At the r²SCAN+U level, ScWO<sub>3</sub> [R-3] shows a unit cell volume (hexagonal axes) of 357.9 Å³ and a number of formula units Z of 6.